Calculated properties

r2SCAN gives monoclinic Mo$_{2}$Al$_{3}$ in C2/m a ⟨d$_{NN}$⟩ (Mo site, 9-fold coordination) of 2.727 Å.